Task: estimate the HSE06+D3 result for rhombohedral indium(III) selenide (R3m).
Answer: unit-cell volume (hexagonal axes, 15 atoms) 391.5 Å³

Q: What does r²SCAN+D3(BJ) give for InAl7N5As3 (Pm)?
A: The unit-cell volume (16 atoms) is 236.1 Å³ and the volume per atom is 14.76 Å³.

Q: What does PBE give for orthorhombic ZnHgSeTe (Pmm2)?
A: The unit-cell volume is 119.9 Å³ and the number of atoms in the cell is 4.

Task: estimate the r²SCAN+rVV10 result for monoclinic La₂CoTiS₅ (P2₁/m).
Answer: unit-cell volume (18 atoms) 362.0 Å³

Task: estimate the PBE result for Ni4GeSi3 (R3).
Answer: unit-cell volume (hexagonal axes, 24 atoms) 287.3 Å³

Task: estimate the PBE+D3 result for rock-salt LaTe (Fm-3m).
Answer: unit-cell volume (Z = 4) 262.5 Å³

Task: estimate the r²SCAN result for tetragonal Ta₃Ni₇Sb₂ (P4̄m2).
Answer: unit-cell volume 185.6 Å³ and number of atoms in the cell 12

Task: estimate the LAK result for monoclinic Hf₅VC₆ (C2/m).
Answer: unit-cell volume (Z = 2) 290.0 Å³

Q: What does PET-OMAD-S (machine-learned potential) give for Sc2MoGa3 (R-3m)?
A: The unit-cell volume (hexagonal axes) is 307.9 Å³, the number of formula units Z is 3 and the volume per atom is 17.11 Å³.

Task: estimate the PBEsol+D3 result for hexagonal Al₂Ge (P6₃/mmc).
Answer: unit-cell volume 131.8 Å³ and number of formula units Z 2

Task: estimate the MACE-MPA-0 (machine-learned potential) result for tetragonal NiInCu₂ (I4̄m2).
Answer: unit-cell volume 110.6 Å³ and number of atoms in the cell 8

Task: estimate the r²SCAN result for orthorhombic Sc₂Pt₃Al₅ (Cmc2₁).
Answer: unit-cell volume (Z = 4) 674.8 Å³

Task: estimate the MACE-MPA-0 (machine-learned potential) result for orthorhombic Cd₅S₃Se₂ (Immm).
Answer: unit-cell volume (20 atoms) 440.1 Å³

Task: estimate the SevenNet-l3i5 (machine-learned potential) result for rhombohedral InGaAl₂Se₆ (R3).
Answer: unit-cell volume (hexagonal axes) 687.3 Å³, number of formula units Z 3 and volume per atom 22.91 Å³

Q: What does PBEsol give for trigonal NaAlTe₂ (P3̄m1)?
A: The unit-cell volume is 106.0 Å³ and the number of atoms in the cell is 4.

Task: estimate the r²SCAN result for CaHgZrF6 (F-43m).
Answer: unit-cell volume (36 atoms) 657.0 Å³

Q: What does r²SCAN give for PdSe2 (Pa-3)?
A: The unit-cell volume is 242.6 Å³ and the number of atoms in the cell is 12.

Task: estimate the r²SCAN+rVV10 result for K2PrNdSe4 (P2/m).
Answer: unit-cell volume (Z = 1) 245.8 Å³ and volume per atom 30.72 Å³

Q: What does WC give for tetragonal GaAlP₂ (P4̄m2)?
A: The unit-cell volume (4 atoms) is 81.36 Å³ and the volume per atom is 20.34 Å³.

Q: What does PET-OMat-S (machine-learned potential) give for trigonal Nb₅WC₃N₃ (P3m1)?
A: The unit-cell volume (12 atoms) is 135.1 Å³ and the volume per atom is 11.26 Å³.

Task: estimate the LDA result for monoclinic K₂PbGeO₄ (C2).
Answer: unit-cell volume (16 atoms) 258.6 Å³

Task: estimate the rVV10 result for monoclinic barium stannate (C2/m).
Answer: unit-cell volume 344.4 Å³ and number of formula units Z 4

Task: estimate the PET-OMat-S (machine-learned potential) result for monoclinic HfZr₅P₂As₂ (Cm).
Answer: unit-cell volume 404.3 Å³, number of atoms in the cell 20 and volume per atom 20.21 Å³

Task: estimate the r²SCAN result for tetragonal Y₃ZnIn₂ (P4/mmm).
Answer: unit-cell volume (Z = 1) 150.8 Å³

Task: estimate the PBEsol result for tetragonal Mo₂RuNiSi₂ (P4̄m2).
Answer: unit-cell volume 90.02 Å³ and number of atoms in the cell 6

Q: What does r²SCAN give for tetragonal CsBaBiTeO₆ (P4/nmm)?
A: The unit-cell volume (Z = 2) is 323.2 Å³.

Q: What does r²SCAN+rVV10 give for monoclinic SrZn₃ (C2/m)?
A: The unit-cell volume (Z = 6) is 476.6 Å³.

Q: What does r²SCAN+rVV10 give for tetragonal Tl₂HgSnSe₄ (I4̄2m)?
A: The unit-cell volume is 446.9 Å³ and the number of atoms in the cell is 16.

Task: estimate the r²SCAN result for monoclinic Sc₂CrMoN₅ (P2₁/c).
Answer: unit-cell volume 382.0 Å³ and number of formula units Z 4

Task: estimate the r²SCAN result for monoclinic K₂YSbTe₄ (P2/m).
Answer: unit-cell volume 286.9 Å³ and number of atoms in the cell 8

Task: estimate the SevenNet-l3i5 (machine-learned potential) result for MgSc2O4 (Cmce).
Answer: unit-cell volume (Z = 4) 331.0 Å³

Q: What does PBE give for B2 TaRu?
A: The unit-cell volume (Z = 1) is 31.90 Å³.